Computed values

| Crystal | Space group | System | Functional | Remark | Valence band maximum below the vacuum level [eV] |
|---|---|---|---|---|---|
| BiRuS | Pbca, #61 | (010) face | r2SCAN | - | 4.7 |
| Ga2Te5 | C2/m, #12 | (20-1) face | r2SCAN+rVV10 | - | 5.1 |
| BiO6TaTi | P-31c, #163 | (10-12) face, terminated by 2 O over 2 O and TiTa, from the bulk band edges | r2SCAN | - | 6.2 |
| GdO3Sc | P63/mmc, #194 | (10-11) face, terminated by half a layer of Gd over 2 O, from the bulk band edges | HSE06 | - | 5.5 |
| Cu2O3 | Fdd2, #43 | (110) face, film thickness 3.7 Å | HSE06 | - | 7.5 |
| ClHg2P3 | C2/c, #15 | (100) face, terminated by Hg over P, from the bulk band edges | HSE06 | - | 5.8 |
| AgTe2Tl3 | P21/c, #14 | (100) face, film thickness 9.9 Å | sX-LDA | - | 4.7 |
| BaSe4SnSr | Ama2, #40 | (110) face, terminated by Se over Se and Se, from the bulk band edges | HSE06 | - | 6.5 |
| CsK2OsO4 | I-4m2 | (100) surface, 6.4 Å film | r2SCAN | - | 2.8 |
| GaInO7Zn4 | P63/mmc, #194 | (11-20) face, terminated by GaInO7Zn4 over GaInO7Zn4, from the bulk band edges | r2SCAN | - | 6.1 |
| ordered ZnTe0.5Se0.5 | P-4m2, #115 | (112) face, terminated by Zn2TeSe over Zn2TeSe, from the bulk band edges | r2SCAN+rVV10 | - | 5.5 |
| Se2TbTl | R-3m, #166 | (0001) face, terminated by half a layer of Tl over Se, from the bulk band edges | HSE06 | 4f levels left out | 3.8 |
| Tl2CuVSe4 | Fddd | (001) surface | r2SCAN+rVV10 | - | 5.0 |
| NiRb2Sb2 | - | (100) film, ≈7-Å-thick layer with the outermost Sb substituted by P, indices in the ordered crystal's lattice basis | LDA | - | 2.1 |
| MgSeO3·2H2O | P21/c, #14 | (011) face, terminated by OH (out of O2H) over 2 H, O (out of O2H) and O, from the bulk band edges | HSE06 | - | 7.2 |
| As4GeSe7 | P-3m1, #164 | (10-14) face, terminated by Se over Se and GeAs4Se3, from the bulk band edges | HSE06 | - | 5.0 |